DFT results

According to PBEsol, La3Ti2FeO9 in P4/mmm (remark: doubtful; another spin order may be lower) has a total magnetic moment per formula unit of 1.16 μB.
At the r2SCAN level, Ba5Ge3 in I4/mcm shows a magnetic moment of 0.00 μB/formula unit.
According to r2SCAN, PdCoNi2 in F-43m (remark: another spin order may be lower) has a total magnetic moment per formula unit of 3.67 μ_B.
At the r2SCAN level, Ba2FeIr4Ge3 in P-4m2 (remark: another spin order may be lower) shows a net magnetic moment of 4.02 μB/formula unit.
At the r2SCAN+U+rVV10 level, monoclinic NiMn5Cl12 in C2/m shows a net magnetic moment of 13.00 μB per formula unit.
According to HSE06, Be2BrCl3 in Pmn21 has a magnetic moment of 0.00 μB per formula unit.
At the r2SCAN level, cubic FeAu7 in Fm-3m (remark: not the ground state) shows a total magnetization of 3.26 μB per formula unit.
According to r2SCAN, tetragonal Gd2MgIr2 in P4/mbm has a magnetic moment of 0.00 μB/formula unit.
At the r2SCAN level, orthorhombic Y2Cu2O5 in Pna2_1 shows a total magnetic moment per formula unit of 0.00 μ_B.
According to r2SCAN+rVV10, orthorhombic RbCdBr3 in Pnma has a magnetic moment per formula unit of 0.00 μB.
According to r2SCAN, orthorhombic Zn3GaN3 in Cmc2_1 has a net moment per formula unit of 0.00 μB.
According to r2SCAN+rVV10, BaY2Te3 in P-3m1 has a net magnetic moment of 0.00 μB per formula unit.